Formula  Space group  Theory  Result
MoN<sub>2</sub>Ti  #164  DFT-PBE  unit-cell volume 39.83 Å³; number of atoms in the cell 4
A15 Cr<sub>3</sub>Ir  -  vdW-DF2  volume of the conventional unit cell (Z = 2) 109.2 Å³
BNO<sub>4</sub>  #82  DFT-PBEsol  conventional cell volume 96.53 Å³; number of atoms in the cell 12
B<sub>2</sub>S<sub>3</sub>  #152  r2SCAN+rVV10  unit cell volume 265.6 Å³; number of formula units Z 3
NaGaO2  Pnma  r2SCAN+rVV10  unit-cell volume 170.6 Å³; number of atoms in the cell 16; volume per atom 10.66 Å³
HfSb  #194  PET-OMat-S (machine-learned potential)  cell volume V 197.2 Å³; number of formula units Z 4
CdN<sub>2</sub>Sn  #122  hybrid DFT (HSE06)  unit-cell volume 247.4 Å³; number of formula units Z 4
SeTe<sub>5</sub>Zn<sub>6</sub>  #1  DFT (r2SCAN)  volume of the conventional unit cell 330.1 Å³; number of atoms in the cell 12